DFT results

ordered Cd₀.₅Zn₀.₅S [R3m, no. 160] was studied in GGA-PBEsol, where its cell volume (hexagonal axes, 24 atoms) equals 524.6 Å³ and its volume per atom equals 21.86 Å³.

AlSCl [Pca21] was studied in r2SCAN+rVV10, where its cell volume equals 284.3 Å³ and its number of atoms in the cell equals 12.

In₆BiSbTe₄ [C2/m, no. 12] was studied in GGA-PBEsol, where its cell volume equals 694.3 Å³ and its number of formula units Z equals 2.

Within GGA-PBEsol, TiGeO4 [I-4m2] is found to have a cell volume (12 atoms) of 132.7 Å³ and a volume per atom of 11.06 Å³.